Task: estimate the r2SCAN+rVV10 result for Mg5TeSe2S2 (I-4m2).
Answer: magnetic moment 0.00 μB per formula unit

Q: What does r2SCAN+rVV10 give for Cs2BeSiO4 (F-43m)?
A: The total magnetic moment is 0.00 μB per formula unit.

Task: estimate the r²SCAN result for Ba6Hf3TaMoTcO18 (P4mm).
Answer: magnetic moment 0.00 μB per formula unit

Task: estimate the r²SCAN result for Fe6PbSi (P4/mmm).
Answer: total magnetic moment 15.64 μB per formula unit